Calculations on MnNi5P (P4/mmm) with DFT (r2SCAN) yield a unit cell volume of 79.52 Å³ and a number of atoms in the cell of 7.